Simulation summary

formula  space group  method  calculated minimum direct band gap [eV]  calculated band gap in the presence of spin-orbit coupling [eV]
thallium bismuth fluoride Tl4BiF7  C2/m, No. 12  r2SCAN+rVV10  3.39  3.01
C16H24N6O22  P-1, No. 2  HSE06  3.96  3.94